Computed values

Sc3ZnS (Cmcm)
functional: DFT (r2SCAN)
formation energy: -1.04 eV/atom

orthorhombic CoPt2 (Immm)
functional: DFT (r2SCAN)
bare Drude plasma energy: 6.09 eV
minimum unscreened plasma energy over polarizations: 5.10 eV
localized surface plasmon resonance quality factor −ε1/ε2 at 633 nm: 0.60
opaque-surface solar absorptance α_sol: 30 %
daylight transmittance of a 10 nm film: 17 %
bandwidth of hyperbolic dispersion: 0.00 eV

orthorhombic Al9Ca3Mg2 (Immm)
functional: DFT (r2SCAN)
elastic stiffness C11: 104 GPa
elastic stiffness C12: 50.8 GPa
elastic stiffness C13: 29.9 GPa
elastic stiffness C22: 82.7 GPa
elastic stiffness C23: 37.5 GPa
elastic stiffness C33: 85.7 GPa

rhombohedral C2Ca2Te (R-3m)
functional: the RPA on formation and cohesion (on r2SCAN's orbitals)
formation energy in the random phase approximation: -0.77 eV/atom
cohesive energy in the random-phase approximation: 4.68 eV/atom

trigonal Ba3O9SrTa2 (P-3m1)
functional: HSE06@PBE
calculated electronic band gap: 5.27 eV

orthorhombic Al2As6Ca5 (Pbam)
functional: r2SCAN + spin-orbit coupling
bandgap (r2SCAN, SOC included): 0.62 eV

monoclinic As2Ba (Pc)
functional: HSE06 with spin-orbit coupling where it matters, at 300 K
density of states effective mass of holes calculated with the HSE06 hybrid functional: 2.41 m0

monoclinic Ag4Au2In (C2/m)
functional: DFT (r2SCAN)
ratio of absorption cross-section to particle volume for a small sphere suspended in water at wavelengths of 400 to 700 nm: 28 μm²/μm³
ratio of absorption cross-section to particle volume for a small sphere suspended in water at wavelengths of 700 to 1350 nm: 3.2 μm²/μm³

CoRh3Ir12 (P4/mmm)
functional: DFT (r2SCAN)
density of states at the Fermi energy: 0.89 per eV per atom

Fe2(SeO3)3 (P63/m), (10-11) surface, ending in O over Se, from the bulk band edges
functional: r2SCAN+U
surface ionization potential: 7.08 eV

MgCrB4 (Pbam)
functional: r2SCAN, harmonic
maximum phonon energy ħω_max (r²SCAN): 1014 cm⁻¹
softest cell-doubling zone-boundary phonon in r2SCAN (imaginary frequencies given as negative): 86 cm⁻¹
high-to-low edge ratio of the lowest-lying vibrational band gap at the r2SCAN level (1 if no gap opens): 1.03
harmonic vibrational heat capacity per unit volume at 298 K calculated with r2SCAN: 2.833 MJ/(m³·K)

Ag2HgGeTe4 (I-42m)
functional: DFT (LDA)
formation energy: -0.04 eV/atom

hexagonal GaNbS2 (P-6m2)
functional: DFT (r2SCAN)
elastic stiffness C11: 135 GPa
elastic stiffness C12: 33.7 GPa
elastic stiffness C13: 7.4 GPa
elastic stiffness C33: 112 GPa
elastic stiffness C44: 19.2 GPa

tetragonal CaIn8Rh4 (I4/mmm)
functional: DFT (r2SCAN)
average net Bader charge per Ca atom: 1.39 e
average net Bader charge per Rh atom: -0.82 e
average net Bader charge per In atom: 0.24 e

Ce3ScHf2P6 (C2/m)
functional: DFT (r2SCAN)
N_5d(EF) of Ce in states/(eV·Ce atom): 0.31
N_4f(EF) of Ce in states/(eV·Ce atom): 1.83
N_3d(EF) of Sc in states/(eV·Sc atom): 0.33
N_5d(EF) of Hf in states/(eV·Hf atom): 0.49
N_3p(EF) of P in states/(eV·P atom): 0.071

triclinic Ag3Al4Zn4 (P-1)
functional: DFT (r2SCAN)
interband imaginary permittivity ε″ at 0.5 eV: 143
interband imaginary permittivity ε″ at 0.75 eV: 74
interband imaginary permittivity ε″ at 1 eV: 55
interband imaginary permittivity ε″ at 1.25 eV: 43
interband imaginary permittivity ε″ at 1.5 eV: 30
interband imaginary permittivity ε″ at 2 eV: 17